Computed values

Cs3AtCl2 (P-3m1) was studied in r2SCAN+rVV10, where its CBM effective mass equals 0.38 m₀.
Within r2SCAN+rVV10, PuH2Br (R-3m) is found to have a CBM effective mass of 21.00 m₀.
Within GGA-PBEsol, ordered GaInTe$_{2.5}$Se$_{0.5}$ (P1) is found to have a CBM effective mass of 0.08 m₀.
Within r²SCAN, NaCdPO$_{4}$ (I$\bar{4}$) is found to have a CBM effective mass of 0.53 m₀.
KCN$_{5}$O$_{2}$ (Cc) (-1.5% biaxial strain in the (001) plane) was studied in HSE (remark: doubtful), where its CBM effective mass equals 5.75 m₀.
TlZnPuS$_{3}$ (Cmcm) was studied in r2SCAN+rVV10, where its CBM effective mass equals 4.10 m₀.
Within r²SCAN, La2ScCrSe6 (P21/c) is found to have a CBM effective mass of 0.89 m₀.
Within r²SCAN, 2H-YCuO$_{2}$ (P6$_{3}$/mmc) is found to have a CBM effective mass of 0.83 m₀.
Within r2SCAN+rVV10, Tl$_{3}$ErI$_{6}$ (C2) is found to have a CBM effective mass of 0.60 m₀.
PbZn$_{2}$O$_{3}$ (Immm) (at 5 GPa) was studied in r2SCAN+D3(BJ), where its CBM effective mass equals 0.91 m₀.
Within LDA, CdZn2Te3 (P31m) is found to have a CBM effective mass of 0.08 m₀.
Within r2SCAN+D3(BJ), C$_{4}$H$_{4}$N$_{6}$S$_{2}$ (C2/c) (at 4 GPa) (remark: doubtful: two programs disagree under rVV10) is found to have a CBM effective mass of 3.43 m₀.
Na$_{4}$NpO$_{4}$ (C2/m) was studied in r²SCAN, where its CBM effective mass equals 0.81 m₀.
Within r2SCAN+rVV10, Ba$_{2}$SnTe$_{4}$ (P2$_{1}$/c) is found to have a CBM effective mass of 0.76 m₀.
LuGa$_{2}$Al$_{4}$P$_{7}$ (Imm2) (at 2 GPa) was studied in GGA-PBEsol, where its CBM effective mass equals 2.15 m₀.
Within r2SCAN+rVV10, Ca$_{3}$P$_{2}$ (Ia$\bar{3}$) is found to have a CBM effective mass of 0.91 m₀.